DFT results

trigonal Sc₂Rh₃Zn (space group P-3m1) / DFT-r2SCAN / net spin moment: 0.00 μB/atom
Cu2S (space group Cmcm) / DFT-r2SCAN / density: 5.44 g/cm³ / energy above the lowest-energy combination of other phases: 20 meV atom⁻¹ / energy of cohesion: 3.78 eV atom⁻¹ [observed: Cu2S (phase not stated): density 5.6 g/cm³ (293 to 298 K), cohesive energy 3.55 eV per atom (heats of formation)]